DFT results

compound	symmetry	system	theory	result
Rb2Sn2S3	I213	-	r²SCAN+rVV10	net magnetic moment μ 0.00 Bohr magnetons per atom
Na₂CdS₂	No. 72	-	DFT (r2SCAN)	computed direct band gap 2.29 eV
ZrSiC2	R3m	-	mBJ	CBM effective mass 0.55 m_e
PbInCl₃	No. 161	-	hybrid DFT (HSE06)	computed band gap 3.27 eV
Pd7Cd4As6	Im-3m	-	DFT (r2SCAN)	density 9.20 g/cm^3; signed distance to the hull of all other phases (positive above) 92 meV per atom; cohesive energy per atom 3.26 eV per atom; density of states at the Fermi level 0.45 per eV per atom
Hg₂GeTe₄	No. 82	-	r²SCAN+rVV10	density 7.17 g/cm^3; signed distance to the hull of all other phases (positive above) -24 meV per atom; cohesive energy per atom 2.35 eV per atom
TaO(AsO₄)	No. 62	neutral missing oxygen atom	DFT (r2SCAN)	vacancy-induced Δμ_tot 0.00 μ_B
SrCaTiO₄	No. 40	-	DFT (r2SCAN)	formation enthalpy -3.32 eV per atom
BeHgS₂	No. 160	uniaxially strained by +1.2% along [0001]	DFT (PBE)	CBM effective mass 0.15 m_e
Zr₃Sb	No. 223	-	DFT (PBE)	density 7.40 g/cm^3; cohesive energy per atom 5.74 eV per atom; density of states at the Fermi level 1.43 per eV per atom
ordered Ta₀.₅Nb₀.₅W	No. 216	-	DFT (r2SCAN)	formation enthalpy -0.06 eV per atom
Li₃Ge₂Si₄N₉	No. 8	-	DFT (r2SCAN)	net magnetic moment μ 0.00 Bohr magnetons per atom